Calculated properties

With r2SCAN+rVV10, we obtain for Ta2Se2S [R3m] a sliding energy barrier of 1.64 meV/Å^2.
With r2SCAN+rVV10, we obtain for 1T-TaSe₂ a sliding energy barrier of 2.40 meV/Å^2.
Calculations on 3R-WSe2 [R3m] with optB86b-vdW yield a sliding energy barrier of 1.72 meV/Å^2 and a sliding barrier ΔE_slide (larger value if there are two inequivalent gaps) of 1.72 meV/Å^2.
With r2SCAN+rVV10, we obtain for rhombohedral Sc₂SiI₂ [R3̄m] a sliding energy barrier of 1.11 meV/Å^2.
Calculations on rhombohedral Zr₂BCl₂ [R3̄m] with rev-vdW-DF2 yield a sliding energy barrier of 1.07 meV/Å^2 and a sliding barrier ΔE_slide (larger value if there are two inequivalent gaps) of 1.07 meV/Å^2.
With r2SCAN+rVV10, we obtain for ZrCl [R-3m] a sliding energy barrier of 1.06 meV/Å^2.
Calculations on rhombohedral Ta₂CS₂ [R3m] with r2SCAN+rVV10 yield a sliding energy barrier of 1.41 meV/Å^2.
Calculations on 1T-PtS₂ [P3̄m1] with r2SCAN+D4 yield a sliding energy barrier of 3.28 meV/Å^2.